First-principles data

* orthorhombic Fe3VO6 [Pna21, orthorhombic]: HSE volume of the unit cell 423.6 Å³, number of atoms in the cell 40